DFT results

According to r2SCAN, HfGaAl2 (space group I4/mmm) has a magnetic moment of 0.00 μB per formula unit.
According to r²SCAN+D4, VSe5 (space group Cmcm) has a magnetic moment of 0.00 μB per formula unit.